Crystal; Symmetry; Case; Theory; r2SCAN frequency of the lowest optical mode at Γ (imaginary modes shown as negative) [cm^-1]; Highest Γ-point phonon frequency without LO-TO splitting (r2SCAN) [cm^-1]; DFT (r2SCAN) frequency of the lowest-lying period-doubling lattice mode (imaginary taken as negative) [cm^-1]; Phonon ω_min (r2SCAN, negative if imaginary, else 0) [cm^-1]; Phonon cutoff frequency from r2SCAN [cm^-1]; Mode-averaged phonon frequency ω_avg from the r2SCAN meta-GGA [cm^-1]
BiLiSr; P4/nmm, tetragonal; element: Sr; r²SCAN, harmonic; 58; 340; 34; 0; 344; 152